Calculated properties

At the r2SCAN level, HgYb (space group Pm-3m) shows a modulus of elasticity in shear of 26.6 GPa, an E of 68.5 GPa, a negative ratio of transverse to axial strain of 0.29, a density of 12.2 g/cm³, a bulk modulus under hydrostatic loading of 53.5 GPa and a universal anisotropy index (5G_V/G_R + K_V/K_R − 6) of 0.65.

At the PBEsol level, CuPdTi (space group I4mm) shows an orientation-averaged ρλ product of 14.12 10⁻¹⁶ Ω m², a ρλ figure of merit for basal-plane transport of 12.78 10⁻¹⁶ Ω m², a ρλ along the c-axis of 17.88 10⁻¹⁶ Ω m² and an isotropic Poisson ratio (VRH) of 0.366.

According to r2SCAN with HSE06 band edges, a substitutional F impurity at the O site (FO) in O6ScY3 (space group R-3) (crystallographic site 18f, atomic coordinates (0.03, 0.21, 0.4)) has a (+1/0) CTL above the VBM of 5.15 eV and a (+1/0) CTL below the CBM of 1.07 eV.

At the r2SCAN level, the a-HfO2–Ir3Hf interface (remark: a learned potential made the glass; this method failed a lab check: effective work function on HfO₂) shows a metal gate effective work function of 4.246 eV.

At the r2SCAN level, NbNiSi (space group Pnma) shows a mean imaginary part of the interband dielectric function from 800 to 2500 nm of 29.

At the r2SCAN level, rock salt BrLi shows a per-atom electron population of the occupied Br(4p) states of 5.7 and a band center ε_4p − E_VBM of occupied Br states of -1.29 eV.

According to r2SCAN+rVV10 shifted to the HSE06 gap, ordered InSb0.5P0.5 (space group Cm) has a computed absorption onset energy minus bandgap of 0.29 eV, a direct absorption edge (α = 10 μm⁻¹) of 1.97 eV, an α_dir(589 nm) of 12 per μm and a η_max of an ideal 0.5 μm thick solar cell (direct transitions only) of 13.0 %.

At the r2SCAN level, βII-Li2O4SiZn shows a modulus of elasticity in shear of 52.6 GPa, an E of 135 GPa, a negative ratio of transverse to axial strain of 0.28, a density of 3.54 g/cm³, a bulk modulus under hydrostatic loading of 101 GPa and a universal anisotropy index (5G_V/G_R + K_V/K_R − 6) of 0.22.

At the r2SCAN level, a H–N defect pair (H_i–N_O) in hexagonal La2O3 (space group P-3m1) (remark: N_O–H_i(+5) may not be converged; the host may rearrange around N_O–H_i(+2)) shows a (+5/+2) CTL above the VBM of 0.73 eV.

According to r2SCAN, Fe4Ni3 (space group P6/mmm) has a per-atom electron population of the occupied Fe(3d) states of 6.7, a Fe 3d-band center vs. E_F (occupied states) of -3.02 eV, a per-atom electron population of the occupied Ni(3d) states of 8.8 and a Ni 3d-band center vs. E_F (occupied states) of -2.53 eV.

According to r2SCAN+rVV10, amorphous Ag20Te51S29 (at.%) (remark: a learned potential made the glass) has a density of 5.695 g/cm³, an E of 26.815 GPa, an average coordination number Z of 3.340, a mean nearest-neighbour bond distance of 2.710 angstrom and a formation energy of 0.077 eV per atom.

At the r2SCAN level, CrGaSe3 (space group Pnma) (temp. 600 K) shows a phonon thermal conductivity of 4.7 W m-1 K-1, a κ_lat without phonon-isotope scattering of 4.8 W m-1 K-1, a κ_L at 100 nm grain size of 2.9 W m-1 K-1, a lattice thermal diffusivity of 2.8 mm²/s, a C_V per unit volume of 1.69 MJ/(m³ K) and a mode-heat-capacity-weighted average anharmonic linewidth as a percentage of frequency of 1.6.

At the r2SCAN+rVV10 level, C10H12Cl2O4 (space group P21/c) shows a ΔH_f of -0.36 eV per atom.

At the r2SCAN level, HfNTa (space group P4/nmm) shows a lattice constant a of 3.306 angstrom, a cell parameter along the c axis of 7.734 angstrom, a density of 14.67 g/cm³, a mean nearest-neighbour distance of 2.155 angstrom and an average distance between Hf and its 5 nearest neighbours of 2.308 angstrom.

According to r2SCAN, AsTeTi (space group Immm) (remark: without LO-TO splitting) has a maximum zone-center phonon frequency (no LO-TO splitting) of 294 cm^-1.

At the r2SCAN level, Al2Cu3NiZr2 (space group P3m1) shows a volume of 15.1 Å³ per atom.

At the HSE06 level, Na2Se4SnZn (space group I-42m) shows an electron band mass of 0.21 m_e.

At the r2SCAN+rVV10 level, Sb3Y5 (space group Pnma) shows a volume of 28.0 Å³ per atom.

At the r2SCAN+U+rVV10 and HSE06 level, C6H12MnO14P2 (space group P-1) shows a highest infrared-active longitudinal optical mode frequency of 3646 cm^-1.

According to r2SCAN+rVV10, As2Ca6S3 (space group C2/m) has a net magnetization of 0.00 μB per atom.

At the PBEsol level, AuBa2BrO2 (space group R-3m) shows a lowest q = 0 optical phonon frequency ν_opt (minus sign if imaginary) of 41.75 cm^-1.

According to r2SCAN+rVV10, Pt(111) on LaGaO3(010) (orthorhombic perovskite structure) has a film–substrate separation of 1.89 angstrom.

According to r2SCAN, quaternary Heusler MnFeNiGa (space group F-43m) has a d_NN(Fe–Ga) of 2.51 angstrom and a d_NN(Mn–Ni) of 2.51 angstrom.

At the r2SCAN+rVV10 level, molybdenum disulfide (0001) [P63/mmc] on a Ca3GeO (011) [Imma] substrate shows a W_sep of 0.903 J/m2 and a shortest film–substrate distance of 2.85 angstrom.